DFT (r2SCAN) predicts that Al2Ti6N (I4/mmm, tetragonal) has an absorption of a small sphere in water (400 to 700 nm) of 14 μm²/μm³ and an absorption of a small sphere in water (700 to 1350 nm) of 5.8 μm²/μm³.

DFT (r2SCAN) gives GaCaO2Br (C2/m, monoclinic) a hole mass (along b) of 0.66 m_e and a hole mass (along a) of 4.9 m_e.

DFT (r2SCAN) gives BiSn2La5 (I4/mcm, tetragonal) a resistivity times mean free path along worst axis of 80.0 ×10⁻¹⁶ Ω m² and a spin polarisation of current of 59 %.

DFT (r2SCAN) predicts that TiZnSb2O6 (P1, triclinic) has a nearest neighbours (Ti–O) of 1.78 Å, a nearest neighbours (Zn–O) of 1.93 Å and a nearest neighbours (Sb–O) of 2.02 Å.

r²SCAN with HSE06 band edges predicts that a substitutional Cl impurity at the O site (ClO) in M-Ta3LiO8 (Wyckoff position 8f (0.15, 0.05, 0.06), at the chemical potential limit most favorable to the defect) has a formation energy with Fermi level at valence band top (charge +1) of -2.66 eV, a formation energy with Fermi level at valence band top (charge 0) of 1.87 eV and a formation energy with Fermi level at valence band top (charge -1) of 6.70 eV.

PBEsol+DMFT gives AlGaFe (I4mm, tetragonal) a largest lasting moment of a d shell in the paramagnet of 0.186 μB, a largest instantaneous moment of a d shell of 1.656 μB and a mass enhancement of the quasiparticles of 1.468.

hybrid DFT (HSE06) gives a substitutional F impurity at the Se site (FSe) in CdAg2SiSe4 (I-42m, tetragonal) a transition level below conduction band (+1/0) of 0.02 eV.

DFT (r2SCAN) predicts that PtBaP2 (Cm, monoclinic) has a calculated band gap with spin-orbit coupling of 0.00 eV.

r²SCAN+U gives CoZnCa4Si4O14 (P-4, tetragonal) a shear modulus of 36.4 GPa, a Young's modulus of 97.1 GPa, a Poisson ratio of 0.34, a density of 3.37 g/cm³, a hydrostatic bulk modulus of 97.9 GPa and a universal anisotropy index of 0.81.

r²SCAN+rVV10 gives Hf(0001) on NiSi2(111) (fluorite structure) (remark: this method failed its lab check) a work of separation of 3.58 J/m², a work of adhesion (at most twice the metal's surface energy) of 3.58 J/m² and a contact angle of 49 degrees.

r²SCAN+rVV10 predicts that CuBe2Cl6 (C2/c) has a nearest neighbours (Be–Cl) of 2.02 Å and a nearest neighbours (Cu–Cl) of 2.28 Å.

DFT (r2SCAN) gives Ni2Eu (Fd-3m, cubic) a states at the Fermi level per eV per atom of its element (Eu 5d) of 0.39, a states at the Fermi level per eV per atom of its element (Eu 4f) of 1.01 and a states at the Fermi level per eV per atom of its element (Ni 3d) of 0.92.

DFT (r2SCAN) gives BaGa2Ge2O8 (P21/c) (at 600 K) a frequency below which heat is carried (50%) of 34 cm-1 and a frequency below which heat is carried (90%) of 138 cm-1.

DFT (r2SCAN) predicts that CuAu-ordered Ga0.5Al0.5As has a rms displacement along one axis (Al, 0 K) of 5.1 pm, a rms displacement along one axis (Al, 300 K) of 8.9 pm, a rms displacement along one axis (Ga, 0 K) of 4.3 pm, a rms displacement along one axis (Ga, 300 K) of 9.0 pm, a rms displacement along one axis (As, 0 K) of 4.0 pm and a rms displacement along one axis (As, 300 K) of 8.3 pm.

r²SCAN with HSE06 band edges predicts that a vacancy on the H sublattice (VH) in KZrHP2O8 (P2/c, monoclinic) (at the chemical potential limit most favorable to the defect) has a formation energy with Fermi level at valence band top (charge +1) of 0.92 eV, a formation energy with Fermi level at valence band top (charge 0) of 1.99 eV and a formation energy with Fermi level at valence band top (charge -1) of 3.60 eV.

DFT (r2SCAN) predicts that PdVZr2 (P4/mmm, tetragonal) has a mean Bader basin volume (Zr) of 16.6 Å³, a mean Bader basin volume (V) of 18.0 Å³ and a mean Bader basin volume (Pd) of 23.1 Å³.

DFT-PBEsol gives RhRu2 (I4/mmm, tetragonal) a resistivity from phonons at 300 K (in the basal plane) of 7.115 μΩ cm, a resistivity from phonons at 300 K (along c) of 9.585 μΩ cm and an electrons' mean free path at 300 K of 7.212 nm.

hybrid DFT (HSE06) gives a Li interstitial (Li_i) in cation-ordered rock-salt NbLi3O4 (remark: further charges may be stable) a zero phonon line (hole capture at charge 0) of 4.90 eV, a relaxation energy (hole capture at charge 0) of 1.14 eV, a mean phonon energy (hole capture at charge 0) of 75 meV, a lower bound on the Huang Rhys factor (hole capture at charge 0) of 15.2, a classical barrier to nonradiative capture (hole capture at charge 0) of 3.09 eV and an emission peak if radiative (hole capture at charge 0) of 3.76 eV.

DFT (r2SCAN) predicts that Ga2InAuBa (Imm2, orthorhombic) has an elastic constant (C11) of 99.3 GPa, an elastic constant (C12) of 30.3 GPa, an elastic constant (C13) of 44.0 GPa, an elastic constant (C22) of 85.3 GPa, an elastic constant (C23) of 53.1 GPa and an elastic constant (C33) of 92.8 GPa.

DFT (r2SCAN) gives Co3CrV2 (Cmmm, orthorhombic) a formation energy of -0.06 eV per atom.

r²SCAN+rVV10 gives SrO(100) with a rhombohedral InSe(0001) overlayer a work of separation of 0.35 J/m², a shortest distance across of 3.32 Å and an interface dipole of 0.81 eV.

DFT (r2SCAN) predicts that LaNi2AsP (P4/nmm) has a quadrupole coupling size (As) of 102 MHz, a highest NQR line (As) of 51.1 MHz, a field gradient Vzz (P) of 0.70 ×10²¹ V/m² and a field gradient's asymmetry (P) of 0.00.

DFT (r2SCAN) gives TaWO6 (Fm-3m) (remark: metallic, and in good metals electrons carry most of the heat) a bulk over shear modulus of 2.18, a longitudinal sound speed of 7.45 km/s, a transverse sound speed of 3.98 km/s, a mean sound speed of 4.44 km/s, a Debye temperature of 544 K and a minimum lattice thermal conductivity of 1.4 W/(m K).

r²SCAN + spin-orbit coupling gives n-type conduction in CdCuAgSiSe4 (I-4, tetragonal) (remark: The undoped crystal's own electrons and holes change the coefficient by 10 μV/K or more up to 10¹⁸ per cm³ at 900 K, and the second set's often at heavier doping and lower temperature too. Those values hang on the gap, and on giving electrons and holes the same relaxation time. r2SCAN usually makes a gap too narrow. HSE06 gives these bands a gap of 1.32 eV) a highest power factor over relaxation time (300 K) of 1.3 ×10¹⁰ W/(m K² s), a highest power factor over relaxation time (600 K) of 3.5 ×10¹⁰ W/(m K² s) and a highest power factor over relaxation time (900 K) of 6.7 ×10¹⁰ W/(m K² s).

DFT (r2SCAN) predicts that Ga8Ca (I4/mmm, tetragonal) has a density of 5.77 g/cm³.

TASK predicts that tetragonal TlInTe2 (I4/mcm) (at 1.5 GPa) has a calculated smallest direct gap of 1.565 eV.

DFT (r2SCAN) predicts that ZnCu2SiSe4 (Pmn21, orthorhombic) has an electron Frohlich coupling of 0.212, an electron polaron binding of 6.2 meV, an electron polaron mass of 0.14 m_e, a hole Frohlich coupling of 0.460, a hole polaron binding of 14 meV and a mean longitudinal polar phonon of 29 meV.

DFT (r2SCAN) gives Zn2Au6Pd (C2/m, monoclinic) a field gradient Vzz (Pd) of -0.33 ×10²¹ V/m², a quadrupole coupling size (Pd) of 5.20 MHz, a highest NQR line (Pd) of 1.54 MHz, a field gradient Vzz (Zn) of -5.02 ×10²¹ V/m² and a field gradient's asymmetry (Zn) of 0.42.

DFT (r2SCAN) predicts that Hf4Cu3AgGe8 (I-42m) has a density of states within about 0.4 eV of the Fermi level of 0.349 states/eV per atom and an energy of mixing from HfCuGe2 and HfAgGe2 in the P4/nmm structure of 16.95 meV/atom.

r²SCAN+rVV10 predicts that CuLaBaTe3 (Pnma, orthorhombic) has a lattice thermal conductivity along a at 300 K by the Boltzmann equation in r2SCAN of 0.93 W/(m K), a lattice thermal conductivity along b at 300 K by the Boltzmann equation in r2SCAN of 1.77 W/(m K), a lattice thermal conductivity along c at 300 K by the Boltzmann equation in r2SCAN of 0.76 W/(m K), a free path beyond which half of the heat is carried at 300 K by the Boltzmann equation in r2SCAN of 16.1 nm, a mean lattice thermal conductivity with one isotope of each element at 300 K by the Boltzmann equation in r2SCAN of 1.16 W/(m K) and a share of the heat-carrying phonons' scattering that is by four-phonon collisions at 300 K by the Boltzmann equation in r2SCAN of 10.6 %.

HSE06+D3(BJ) predicts that Cd substituting for In in InGa5S6 (P3m1) (1 in 4) (remark: doubtful: it includes the strain energy of another functional's geometry) has a substitution energy of 1.53 eV.

DFT (r2SCAN) predicts that IrRuSi2 (Cm, monoclinic) has a volume of 12.9 Å³ per atom.